DFT (r2SCAN) predicts that ZnS (zinc monosulfide) [P3m1] has a mean Bader basin volume (Zn) of 13.1 Å³ and a mean Bader basin volume (S) of 26.1 Å³.
DFT-PBEsol gives Ru4SnN2O [P-6m2] a lowest optical phonon at the zone centre (negative if imaginary) of -80.84 cm⁻¹.
r2SCAN+rVV10 gives NaAuTe2 [P21/c] an energy above hull of 0.0 meV/atom, a cohesive energy of 2.96 eV/atom, a density of 6.79 g/cm³ and a formation energy with spin-orbit coupling of -0.471 eV/atom.
DFT (r2SCAN) gives LaMgNi2P2 [P-3m1] a bulk modulus of 114 GPa.
DFT (r2SCAN) predicts that Ba2LuCmO6 [Fm-3m] has a site moments (Lu) of -0.06 μB, a site moments (Cm) of 5.18 μB and a site moments (O) of -0.12 μB.
DFT (r2SCAN) gives ZrPd5Ga2 [I4/mmm] (remark: metallic, and in good metals electrons carry most of the heat) a bulk over shear modulus of 3.12, a longitudinal sound speed of 4.90 km/s, a transverse sound speed of 2.32 km/s, a mean sound speed of 2.61 km/s, a Debye temperature of 314 K and a minimum lattice thermal conductivity of 0.86 W/(m K).
DFT (r2SCAN) gives Co51B25Cr16Al8 metallic glass (remark: a learned potential made the glass) a harmonic heat capacity (500 K) of 0.537 J/(g K) and a harmonic heat capacity (600 K) of 0.548 J/(g K).
SCAN+rVV10 gives MgLu3Rh3Zn2 [Amm2] a calculated band gap of 0.00 eV.
r2SCAN+D4 predicts that ZnGa2SeS3 [Cm] has an energy of mixing from ZnGa2Se4 and ZnGa2S4 in the I-42m structure of 4.348 meV/atom.
DFT (r2SCAN) gives YPd2O4(101) [I41/a] (outermost layer O, subsurface YO) a work function of 5.00 eV.
DFT-PBEsol predicts that BeZn3Te4 [I-42m] has a lowest optical phonon at the zone centre (negative if imaginary) of 61.61 cm⁻¹, a mean lattice thermal conductivity at 300 K of 16.71 W/(m K), a lattice thermal conductivity across the c axis at 300 K of 16.94 W/(m K), a lattice thermal conductivity along the c axis at 300 K of 16.25 W/(m K) and a mean lattice thermal conductivity at 300 K with a single isotope of each element of 17.41 W/(m K).
HSE06+SOC gives electrons in BaMgZn2F8 [P-1] a Seebeck coefficient at 600 K (doping 1e+18 per cm³) of -506 μV/K, a Seebeck coefficient at 600 K (doping 1e+19 per cm³) of -310 μV/K and a Seebeck coefficient at 600 K (doping 1e+20 per cm³) of -133 μV/K.
r2SCAN+rVV10 predicts that amorphous Al58Si42 oxide (remark: a learned potential made the glass) has a density of 2.762 g/cm³, a Young's modulus of 113 GPa, a mean coordination of the cations of 4.33, a mean bond length of 1.739 Å and a formation energy of -3.07 eV/atom.
DFT (r2SCAN) predicts that NbReSi [Ima2] has a bulk modulus of 259 GPa.
DD-RSH-CAM predicts that the point defect Li_Sr in SrAl2Se4 [Cccm] (remark: further charges may be stable) has a transition level above valence band (0/-1) of 0.55 eV and a transition level below conduction band (0/-1) of 4.22 eV.
DFT (r2SCAN) predicts that Al2Si [Pmma] (no spin) has a volume of 17.5 Å³/atom.
DFT (r2SCAN) predicts that Ca3LaIn4 [P4/mmm] has an electrons per atom (filled shells, La 5d) of 2.2, a band centre from the Fermi level (filled shells, La 5d) of -1.74 eV, an electrons per atom (filled shells, La 4f) of 0.1, a band centre from the Fermi level (filled shells, La 4f) of -0.98 eV, an electrons per atom (filled shells, In 5s) of 1.5 and a band centre from the Fermi level (filled shells, In 5s) of -5.33 eV.
DFT (r2SCAN) gives NiIn2 [Fm-3m] a mean Bader charge (Ni) of -0.60 e and a mean Bader charge (In) of 0.30 e.
DFT (r2SCAN) gives LaPtAgSn2 [P4/nmm] a mean Bader charge (La) of 1.60 e, a mean Bader charge (Pt) of -1.52 e, a mean Bader charge (Ag) of -0.45 e and a mean Bader charge (Sn) of 0.18 e.
DFT (r2SCAN) gives Ho2NiGe6 [Amm2] a superconducting temperature at other mu star without 4f moments (0.10) of 1.5 K and a superconducting temperature at other mu star without 4f moments (0.16) of 0.42 K.
HSE06+SOC gives electrons as charge carriers in MgCdSn2P4 [I-4] a highest power factor over relaxation time (with a coefficient of at least 100 microvolt per K, 300 K) of 1.4 ×10¹⁰ W/(m K² s).
DFT (r2SCAN) gives Sr3CuAg3 [C2/m] a formation energy of -0.22 eV/atom.
DFT (r2SCAN) gives Zr2V3Co [R-3m] a field gradient Vzz (Zr) of -4.64 ×10²¹ V/m², a field gradient's asymmetry (Zr) of 0.00, a quadrupole coupling size (Zr) of 19.7 MHz, a highest NQR line (Zr) of 5.92 MHz, a field gradient Vzz (V) of 0.64 ×10²¹ V/m² and a field gradient's asymmetry (V) of 0.72.
r2SCAN+D3(BJ) predicts that AlBNAs [Amm2] has an electron effective mass of 0.52 m_e.